Task: estimate the GGA-PBEsol result for cubic Li2AgSn (space group F-43m).
Answer: cell volume V 272.3 Å³ and number of formula units Z 4

Task: estimate the EAM (force field) result for orthorhombic W3Al (space group Immm).
Answer: conventional cell volume 132.0 Å³ and number of formula units Z 2

Q: What does PET-OMat-S (machine-learned potential) give for orthorhombic GeIn2S2Te2 (space group Imm2)?
A: The conventional cell volume is 378.0 Å³, the number of formula units Z is 2 and the volume per atom is 27.00 Å³.

Q: What does PET-OMAD-S (machine-learned potential) give for AlAs?
A: The unit-cell volume (Z = 4) is 183.2 Å³.

Task: estimate the MACE-MPA-0 (machine-learned potential) result for FeCu (space group P4/mmm).
Answer: unit-cell volume (2 atoms) 23.94 Å³

Q: What does r²SCAN give for tetragonal Ca3BN3 (space group P4/mmm)?
A: The cell volume V (7 atoms) is 102.1 Å³.

Q: What does GGA-PBE give for tetragonal ordered Sc0.8Ga0.2N (space group I4/mmm)?
A: The volume of the unit cell is 224.1 Å³ and the number of atoms in the cell is 20.

Task: estimate the GGA-PBEsol result for cubic AuMn (space group Pm-3m).
Answer: unit-cell volume 30.88 Å³ and number of formula units Z 1